Simulation summary

Formula & Space group & Functional & Remark & Result \\
\hline
Mn2InSb & P-6m2 & PBEsol & another spin order may be lower & magnetic moment 4.52 μB/formula unit \\
MoAu5P4 & P4/mmm & r²SCAN+rVV10 & - & magnetic moment 0.00 μB/formula unit \\
orthorhombic Co$_3$Ga$_2$Mn & Cmmm & LDA & other calculations of this phase find no net moment & total magnetic moment 4.20 μB per formula unit \\
monoclinic BeCN$_2$Si$_2$ & Cm & r2SCAN & - & total magnetic moment per formula unit 0.00 μB \\
K2Na3LiBi2 & Pn-3m & PBE & - & magnetic moment 0.00 μB per formula unit \\
orthorhombic Ni$_5$PoSeTa & Cmmm & r²SCAN+rVV10 & - & magnetic moment 0.00 μB/formula unit \\
CaCoAuGe2 & F222 & MS1 & another spin order may be lower & total spin moment per formula unit 1.56 μB \\
trigonal PtS$_4$Se$_4$Sn$_3$ & P$\bar{3}$m1 & r²SCAN+rVV10 & - & magnetic moment 0.00 μB per formula unit \\
FeO & I4/mmm & r2SCAN & not the ground state & magnetic moment 0.00 μB/formula unit \\
L12 Fe3Pt & Pm-3m & revPBE & - & net magnetic moment 8.66 μB per formula unit \\
tetragonal BaIn$_3$Sn$_2$Y$_4$ & P4/mmm & PBE & - & magnetic moment 0.00 μB/formula unit \\
tetragonal H$_4$K$_2$Mg & I4/mmm & PBE & - & magnetic moment 0.00 μB per formula unit \\
rhombohedral Fe$_8$MgZr$_3$ & R3m & r2SCAN & - & total spin moment 14.36 μB per formula unit \\
tetragonal CrF$_5$NaRb$_2$ & I4/mmm & r²SCAN+U+rVV10 & - & net moment 0.00 μB/formula unit \\
Na4Ag3Cl7 & R-3m & r²SCAN+rVV10 & - & total spin moment per formula unit 0.00 μB \\
tetragonal AlFeRh$_2$ & P4/mmm & WC & other calculations of this phase find no net moment & magnetic moment 4.17 μB per formula unit \\
gurimite (Ba$_3$O$_8$V$_2$) & - & HSE06 & - & net magnetic moment 0.00 μB/formula unit \\
tetragonal Ga$_4$Mn$_2$Sc & I4/mmm & r2SCAN & other calculations of this phase find no net moment & net magnetic moment 5.68 μB per formula unit \\
orthorhombic CuTe$_3$TlZr & Cmcm & HSE06 & - & total magnetic moment 0.00 μB per formula unit \\
monoclinic BiGdO$_3$ & Cm & HSE06 & other calculations of this phase find no net moment & magnetic moment 7.0 μB/formula unit \\
UAs & Pm-3m & PBEsol & - & net magnetic moment 2.64 μB per formula unit \\
Mn4Co2CuAuAl8 & Fmmm & PBEsol & another spin order may be lower & magnetic moment 8.48 μB per formula unit \\
tetragonal CuIn$_3$ & P4/mmm & r2SCAN & - & magnetic moment per formula unit 0.00 μB \\
orthorhombic CrO$_4$Ta & Cmmm & AM05 & other calculations of this phase find no net moment & magnetic moment per formula unit 3.0 μB \\